Computed values

Formula; Space group; Functional; Phonon-limited electrical resistivity at 300 K in the lowest-resistivity direction [μΩ cm]; Maximum-to-minimum directional resistivity ratio; Resistivity due to phonon scattering at 77 K, calculated with Ziman's formula [μΩ cm]; Phonon-limited (1/ρ)(dρ/dT) at T = 300 K [% per K]; Electron momentum relaxation time at 300 K (Drude model) [fs]; Unscreened plasma energy ħω_p calculated with the PBEsol functional [eV]
Hf3ZrN; Cm; DFT (PBEsol); 67.62; 2.23; 17.95; 0.361; 20.3; 1.52